Computed values

With r2SCAN+U, we obtain for ordered Mg0.5Zn0.5V2O5 [#38] a vibrational free energy F_vib at T = 50 K of 74 meV/atom, a vibrational free energy F_vib at T = 100 K of 73 meV/atom, a vibrational free energy F_vib at T = 200 K of 64 meV/atom, a vibrational free energy F_vib at T = 298 K of 49 meV/atom, a vibrational free energy F_vib at T = 600 K of -32 meV/atom and a vibrational free energy F_vib at T = 1000 K of -193 meV/atom.
With r2SCAN meta-GGA, we obtain for scheelite-type LaAsO4 a vibrational free energy F_vib at T = 50 K of 69 meV/atom, a vibrational free energy F_vib at T = 100 K of 68 meV/atom, a vibrational free energy F_vib at T = 200 K of 58 meV/atom, a vibrational free energy F_vib at T = 298 K of 41 meV/atom, a vibrational free energy F_vib at T = 600 K of -48 meV/atom and a vibrational free energy F_vib at T = 1000 K of -220 meV/atom.
Calculations on PtCeBa2O6 [#225] with r2SCAN meta-GGA yield a vibrational free energy F_vib at T = 50 K of 52 meV/atom, a vibrational free energy F_vib at T = 100 K of 50 meV/atom, a vibrational free energy F_vib at T = 200 K of 36 meV/atom, a vibrational free energy F_vib at T = 298 K of 13 meV/atom, a vibrational free energy F_vib at T = 600 K of -95 meV/atom and a vibrational free energy F_vib at T = 1000 K of -294 meV/atom.
With r2SCAN+rVV10, we obtain for VPbO3Cl [#62] a vibrational free energy F_vib at T = 50 K of 58 meV/atom, a vibrational free energy F_vib at T = 100 K of 55 meV/atom, a vibrational free energy F_vib at T = 200 K of 39 meV/atom, a vibrational free energy F_vib at T = 298 K of 16 meV/atom, a vibrational free energy F_vib at T = 600 K of -94 meV/atom and a vibrational free energy F_vib at T = 1000 K of -295 meV/atom.
With r2SCAN meta-GGA, we obtain for NbGe2 [#180] a vibrational free energy F_vib at T = 50 K of 33 meV/atom, a vibrational free energy F_vib at T = 100 K of 30 meV/atom, a vibrational free energy F_vib at T = 200 K of 14 meV/atom, a vibrational free energy F_vib at T = 298 K of -12 meV/atom, a vibrational free energy F_vib at T = 600 K of -137 meV/atom and a vibrational free energy F_vib at T = 1000 K of -362 meV/atom.
With r2SCAN meta-GGA, we obtain for IrMgAgF6 [#163] a vibrational free energy F_vib at T = 50 K of 51 meV/atom, a vibrational free energy F_vib at T = 100 K of 48 meV/atom, a vibrational free energy F_vib at T = 200 K of 34 meV/atom, a vibrational free energy F_vib at T = 298 K of 11 meV/atom, a vibrational free energy F_vib at T = 600 K of -98 meV/atom and a vibrational free energy F_vib at T = 1000 K of -299 meV/atom.
With r2SCAN meta-GGA, we obtain for Ag3F4 [P63/m] a vibrational free energy F_vib at T = 50 K of 27 meV/atom, a vibrational free energy F_vib at T = 100 K of 20 meV/atom, a vibrational free energy F_vib at T = 200 K of -4 meV/atom, a vibrational free energy F_vib at T = 298 K of -40 meV/atom, a vibrational free energy F_vib at T = 600 K of -192 meV/atom and a vibrational free energy F_vib at T = 1000 K of -453 meV/atom.
Calculations on LaSr3P3 [#198] with r2SCAN+rVV10 yield a vibrational free energy F_vib at T = 50 K of 28 meV/atom, a vibrational free energy F_vib at T = 100 K of 23 meV/atom, a vibrational free energy F_vib at T = 200 K of 2 meV/atom, a vibrational free energy F_vib at T = 298 K of -30 meV/atom, a vibrational free energy F_vib at T = 600 K of -172 meV/atom and a vibrational free energy F_vib at T = 1000 K of -419 meV/atom.